## hexagonal RuMg (space group P-6m2)
LDA results
unit cell volume (2 atoms): 29.04 Å³
volume per atom: 14.52 Å³